DFT results

| Crystal | Symmetry | Method | Reflectance dip wavelength [nm] | Reflectance at the dip [%] |
|---|---|---|---|---|
| Al4Cu2LaSi | P4/nmm, no. 129 | r2SCAN meta-GGA | 600 | 50 |
| Mn2PdZr3 | P4/mmm, no. 123 | r2SCAN meta-GGA | 410 | 40 |
| AsSnSr | P4/nmm, no. 129 | r2SCAN+rVV10 | 740 | 38 |
| AlHfPt2 | P6_3/mmc, no. 194 | r2SCAN meta-GGA | 520 | 33 |
| GaIrTi6 | Pm-3, no. 200 | r2SCAN meta-GGA | 400 | 46 |
| Ga2GeRh2 | P-3m1, no. 164 | r2SCAN meta-GGA | 420 | 43 |
| LaSiAs3 | Pbca | r2SCAN meta-GGA | 630 | 25 |
| Mg3PtRu2Sn3 | P-62m, no. 189 | r2SCAN meta-GGA | 480 | 40 |
| Ca6AuSb2 | P-62m | r2SCAN+rVV10 | 480 | 20 |
| AuTiZn2 | F-43m, no. 216 | r2SCAN meta-GGA | 430 | 35 |
| BCo2GeLa | I4mm, no. 107 | r2SCAN meta-GGA | 530 | 40 |
| InLaPdZn2 | Imm2, no. 44 | r2SCAN meta-GGA | 430 | 44 |
| AsPdSm | P6_3mc, no. 186 | r2SCAN meta-GGA | 430 | 37 |
| SrMgSn | P4/nmm | r2SCAN meta-GGA | 420 | 50 |
| ordered Nb3Ga0.5Al0.5 | Pm-3, no. 200 | r2SCAN meta-GGA | 470 | 51 |
| Y5Ru4Rh | P4/mmm | r2SCAN meta-GGA | 440 | 35 |